r²SCAN+rVV10 gives O₆Pd₂Sn (space group #12) (at 600 kelvin) a κ-weighted median phonon group velocity for transport along the most conductive direction of 3.7 km s⁻¹ and a median heat-carrier lifetime in the most thermally conductive direction of 6.1 ps.
the RPA on formation and cohesion (on r²SCAN's orbitals) predicts that chalcopyrite CdSiAs2 (space group I-42d) has a RPA energy of formation ΔE_f of -0.16 eV per atom. Experimentally, CdSiAs2 (I-42d) has a formation enthalpy of -74.5 kJ/mol.
DFT-r2SCAN gives MgPtZn (space group #63) an incompressibility of 102 GPa.
DFT-r2SCAN predicts that AgCa₂O₆Ta (space group #11) has a nearest-neighbour Ta–O distance of 1.94 angstrom, a nearest-neighbour Ag–O distance of 2.01 angstrom and a nearest-neighbour Ca–O distance of 2.29 angstrom.
r²SCAN + SOC predicts that electrons in BBa₃N₃ (space group #123) (remark: The undoped crystal's own electrons and holes change the coefficient by 10 μV/K or more up to 10¹⁹ per cm³ at 900 K, and the second set's often at heavier doping and lower temperature too. Those values hang on the gap, and on giving electrons and holes the same relaxation time. r2SCAN usually makes a gap too narrow. HSE06 gives these bands a gap of 1.31 eV) has a maximum PF/τ at room temperature of 7.3 ×10¹⁰ W/(m K² s), a maximum PF/τ at 600 K of 25 ×10¹⁰ W/(m K² s) and a maximum PF/τ at 900 K of 49 ×10¹⁰ W/(m K² s).
MACE-MPA-0 (machine-learned potential) gives CN₄Zr₅ (space group #187) a minimum optical phonon frequency ω_min at the Γ point (imaginary modes negative) of 52.91 cm⁻¹.
r²SCAN+U and HSE06 gives MnNiO₆Ti₂ (space group #146) an optical permittivity ε_opt of 5.13, a phonon contribution to the static permittivity of 14.2, a n of 2.27, a birefringence Δn of 0.162, a below-bandgap Fresnel reflectance of 0.150 and a high-frequency polarizability α_∞ of 14.5 Å³ per formula unit.
r²SCAN+rVV10 gives the interface between Bi(0001) and α-MoB-type WB(112) a reversible work per unit area to separate the interface into two free surfaces of 1.06 J/m^2, a θ_c of 0 deg and an equilibrium interface separation d_eq of 2.43 angstrom.